Calculated properties

- tetragonal AlGa$_{6}$Y (space group No. 123): r2SCAN Re(ε) at 633 nm -40, imaginary part of the relative permittivity at 633 nm 36
- orthorhombic Rb$_{5}$GeP$_{3}$ (space group No. 62), (001) surface plane, Rb-terminated, with P beneath, from the bulk band edges: HSE06 surface electron affinity χ 0.91 eV